DFT results

[PET-OMat-S (machine-learned potential)] Ti2CrN3 (P-3m1): conventional cell volume (Z = 1) = 55.92 Å³, volume per atom = 9.320 Å³
[r²SCAN] Ba6Mg5In (Immm): conventional cell volume (24 atoms) = 989.5 Å³
[rev-vdW-DF2] 2H-tungsten diselenide: conventional cell volume (Z = 2) = 123.8 Å³, volume per atom = 20.63 Å³
[r²SCAN+U] Zn2Mo3O8 (P63mc): conventional cell volume (Z = 2) = 286.0 Å³
[HSEsol] Sn2Mn2S3Te (Pm): conventional cell volume (8 atoms) = 208.3 Å³
[r²SCAN+rVV10] NaCuTaNbO6 (R3): conventional cell volume (hexagonal axes, Z = 3) = 338.3 Å³
[PBE0] LaOs4Sb12 (Im-3): conventional cell volume = 806.1 Å³, number of formula units Z = 2, volume per atom = 23.71 Å³
[r²SCAN+rVV10] Ag2GaAlS4 (Ama2): conventional cell volume = 678.2 Å³, number of formula units Z = 4